First-principles data

Crystal  Space group  Theory  Remark  Result
Br8 Ca3 K2  C2/m  r2SCAN+rVV10  -  conventional cell volume (Z = 2) 928.7 Å³; volume per atom 35.72 Å³
Al12 Au1 Pt1 Sr2  I4/mmm  DFT-PBEsol  -  unit cell volume (Z = 2) 637.1 Å³; volume per atom 19.91 Å³
fluorite-type Al₂Cu  -  PET-OMat-S (machine-learned potential)  -  unit cell volume (12 atoms) 192.3 Å³; volume per atom 16.02 Å³
Nb1 V5 W4  P4/mmm  DFT-HSE06  -  cell volume V (10 atoms) 145.2 Å³
F6 Mn1 V1  R3̄  DFT-r2SCAN  -  cell volume (hexagonal axes) 308.6 Å³; number of atoms in the cell 24
Ba2 Cu2 La1 Nb1 O8  Ima2  r2SCAN+U  -  unit cell volume 761.6 Å³; number of formula units Z 4
Ba1 Hf1 Se4 Sr1  Pm  DFT-HSE06  -  cell volume V 454.8 Å³; number of atoms in the cell 14
Ag1 Cu4 Zn5  P4/mmm  r2SCAN+D3(BJ)-ATM  -  volume of the unit cell (Z = 1) 129.0 Å³
Bi1 F7 Ga2 O1  Imm2  DFT-r2SCAN  -  unit-cell volume (Z = 2) 311.5 Å³; volume per atom 14.16 Å³
Ac2 S2 Te1  P3̄m1  r2SCAN+rVV10  -  unit-cell volume 165.5 Å³; number of formula units Z 1
Rb3AgCo2Cl8  P-3m1  r2SCAN+U+rVV10  -  volume of the conventional unit cell 397.7 Å³; number of atoms in the cell 14; volume per atom 28.41 Å³
C3 P1 Sc4  R3̄m  r2SCAN+SOC  -  conventional cell volume (hexagonal axes, 24 atoms) 340.7 Å³
Cd1 Pb2 Sn1 Te4  C2/m  DFT-PBEsol  -  cell volume 498.7 Å³; number of formula units Z 2
Br4 Ce1 F2 Rb2  C2/m  DFT-r2SCAN  -  cell volume 604.4 Å³; number of atoms in the cell 18; volume per atom 33.58 Å³
Ba2 Pb1 Rh3  R3̄m  DFT-r2SCAN  -  cell volume V (hexagonal axes) 407.3 Å³; number of atoms in the cell 18; volume per atom 22.63 Å³
SrPbSn  C2/m  DFT-r2SCAN  -  unit cell volume (12 atoms) 400.4 Å³
Bi1 Br1 Hg1 O2  C2/c  r2SCAN+D4  -  cell volume 417.2 Å³; number of atoms in the cell 20; volume per atom 20.86 Å³
La5 P4 Se1  R3̄m  r2SCAN+rVV10  -  unit cell volume (hexagonal axes) 832.8 Å³; number of formula units Z 3; volume per atom 27.76 Å³
Ga2 In2 Mg1  P4/mbm  DFT-r2SCAN  -  cell volume V 219.9 Å³; number of atoms in the cell 10
Cu3 In8 Ir1  Pm3̄m  r2SCAN+SOC  -  unit cell volume (12 atoms) 251.6 Å³; volume per atom 20.96 Å³
ScPt2Zn  P4/mmm  PBEsol+SOC  -  unit cell volume (Z = 1) 62.38 Å³; volume per atom 15.59 Å³
Ni4CuZn  Cmmm  DFT-r2SCAN  -  volume of the unit cell 132.1 Å³; number of atoms in the cell 12
Ag1 Bi1 Cu1  I4/mmm  PET-MAD-S 1.6 (machine-learned potential)  -  conventional cell volume (Z = 4) 241.8 Å³
Al1 F5 Sn1  Immm  SevenNet-l3i5 (machine-learned potential)  -  cell volume V 213.6 Å³; number of formula units Z 2
NbAlCo4  F-43m  DFT-r2SCAN  -  unit cell volume (Z = 4) 284.9 Å³
Ge2 Pt5 Rh1  P2/m  DFT-r2SCAN  -  cell volume 241.3 Å³; number of formula units Z 2
Pd6Co  C2/m  EAM (force field)  -  unit cell volume (14 atoms) 199.9 Å³
Zr6CuSn2  Cmcm  r2SCAN+rVV10  -  volume of the conventional unit cell (36 atoms) 756.0 Å³; volume per atom 21.00 Å³
F2 H1 Na3  C2/m  SevenNet-l3i5 (machine-learned potential)  -  cell volume (24 atoms) 313.4 Å³
α-GeSe  Pnma  DFT (LDA)  -  unit-cell volume 170.1 Å³; number of atoms in the cell 8; volume per atom 21.26 Å³
Bi1 C3 Hf4 Tl1  P2₁/m  DFT-PBEsol  -  cell volume 299.2 Å³; number of formula units Z 2; volume per atom 16.62 Å³
tetragonal PbTiO₃  -  SCAN  doubtful: it relaxed to a cell whose proportions differ from the given one's by over 8%  cell volume 65.53 Å³; number of formula units Z 1; volume per atom 13.11 Å³